| crystal | symmetry | system | method | result | experiment |
|---|---|---|---|---|---|
| cesium erbium zinc selenide CsErZnSe3 | No. 63 | Zn-on-Er antisite | r2SCAN+rVV10 with HSE06 band edges | zero phonon line (electron capture at charge 0) 2.21 eV; relaxation energy (electron capture at charge 0) 0.74 eV; mean phonon energy (electron capture at charge 0) 16 meV; lower bound on the Huang Rhys factor (electron capture at charge 0) 45.7; classical barrier to nonradiative capture (electron capture at charge 0) 0.73 eV; emission peak if radiative (electron capture at charge 0) 1.47 eV | - |
| CaU2Si2O10(OH)2·5H2O | P21 | - | r2SCAN | energy above hull 0.0 meV/atom; cohesive energy 4.98 eV/atom; density 3.87 g/cm³; formation energy with spin-orbit coupling -2.091 eV/atom | density 3.85 g/cm³ (uranophane, calculated from X-ray cell) |